Calculated properties

formula	space group	case	functional	strain normal to the (11-20) plane [%]
BaMgPd2Zn2	P-3m1	-0.5% biaxial strain in the (11-20) plane	r2SCAN	0.520
wurtzite aluminium nitride	-	(11-20) plane strained biaxially by -0.75%	r2SCAN	0.469